- Sb₂Te₃, 2D slab, strained +3% along both in-plane axes: GLLB-SC (remark: doubtful) theoretical lowest direct band-gap energy E_dir 1.351 eV
- Ga3AlP4 (Pmm2), -1% uniaxial strain along [001]: PBE+D3(BJ) volume 20.5 Å^3/atom
- Li₃CrF₆ (R3̄): r2SCAN+U ΔHf -3.13 eV/atom
- TaBO₄ (Pmmn): DFT-HSE06 theoretical band-gap energy 4.71 eV